Calculated properties

Cr(100)/GeSe monolayer junction by r2SCAN+rVV10 (remark: the sheet didn't stay whole) -> rigid work of separation 4.268 J/m², interlayer distance 1.504 Å, contact work function 4.159 eV, sheet-induced vacuum level shift -0.342 eV
monolayer WSi2N4 on NbSe2 by r2SCAN+rVV10 -> rigid work of separation 0.309 J/m², interlayer distance 3.362 Å, contact work function 5.788 eV, sheet-induced vacuum level shift -0.601 eV
Cu(100)/α-In<sub>2</sub>Se<sub>3</sub> monolayer (octahedral In down) junction by r2SCAN+rVV10 (remark: the sheet didn't stay whole) -> rigid work of separation 1.623 J/m², interlayer distance 2.071 Å, contact work function 4.658 eV, sheet-induced vacuum level shift -0.719 eV
monolayer ZrSe2 on Ag(100) by r2SCAN+rVV10 -> rigid work of separation 0.853 J/m², interlayer distance 2.53 Å, contact work function 4.34 eV
Rh(110)/GaSe monolayer junction by r2SCAN+rVV10 -> rigid work of separation 1.23 J/m², interlayer distance 2.25 Å, contact work function 4.52 eV
Nb(100)/GeSe monolayer junction by r2SCAN+rVV10 (remark: the sheet didn't stay whole) -> rigid work of separation 5.19 J/m², contact work function 3.64 eV, sheet-induced vacuum level shift 1.10 eV
TiN(110)/ZrS<sub>3</sub> monolayer junction by r2SCAN+rVV10 (remark: the sheet didn't stay whole) -> rigid work of separation 2.71 J/m², interlayer distance 2.32 Å, contact work function 3.05 eV, sheet-induced vacuum level shift 1.94 eV
NbC(100)/MoSSe monolayer (S side down) junction by r2SCAN+rVV10 -> rigid work of separation 0.788 J/m², interlayer distance 2.91 Å, contact work function 3.75 eV, sheet-induced vacuum level shift 0.121 eV
NiTe<sub>2</sub>/TiS<sub>3</sub> monolayer junction by r2SCAN+rVV10 -> rigid work of separation 0.366 J/m², interlayer distance 3.22 Å, contact work function 4.65 eV, sheet-induced vacuum level shift 0.376 eV
RuAl(110)/TiS<sub>3</sub> monolayer junction by r2SCAN+rVV10 (remark: the sheet didn't stay whole) -> rigid work of separation 3.04 J/m², interlayer distance 2.06 Å, contact work function 4.84 eV, sheet-induced vacuum level shift 0.0505 eV
Ti(11-20)/WSe<sub>2</sub> monolayer junction by r2SCAN+rVV10 (remark: the sheet didn't stay whole) -> rigid work of separation 1.85 J/m², interlayer distance 2.31 Å, contact work function 3.28 eV, sheet-induced vacuum level shift 0.852 eV
Au(110)/SnS monolayer junction by r2SCAN+rVV10 -> rigid work of separation 1.09 J/m², interlayer distance 2.45 Å, contact work function 5.04 eV, sheet-induced vacuum level shift -0.929 eV
Cu(100)/GaS monolayer junction by r2SCAN+rVV10 -> rigid work of separation 0.698 J/m², interlayer distance 2.29 Å, contact work function 4.648 eV, sheet-induced vacuum level shift -0.510 eV
TaS<sub>2</sub>/BiOBr monolayer junction by r2SCAN+rVV10 -> rigid work of separation 0.229 J/m², interlayer distance 3.34 Å, contact work function 6.13 eV, sheet-induced vacuum level shift -0.0886 eV
monolayer SnS2 on Zr(0001) by r2SCAN+rVV10 (remark: the sheet didn't stay whole) -> rigid work of separation 8.206 J/m², interlayer distance 1.681 Å, contact work function 4.370 eV, sheet-induced vacuum level shift 1.833 eV
As(01-12)/SnSe<sub>2</sub> monolayer junction by r2SCAN+rVV10 -> rigid work of separation 0.349 J/m², interlayer distance 3.27 Å, contact work function 4.65 eV, sheet-induced vacuum level shift 0.546 eV